First-principles data

formula, symmetry, functional, result
Sn2PbSi5, P-42m, HISS, unit cell volume (Z = 1) 201.9 Å³; volume per atom 25.24 Å³
antimonselite (diantimony triselenide), -, r2SCAN+rVV10, unit cell volume 556.0 Å³; number of atoms in the cell 20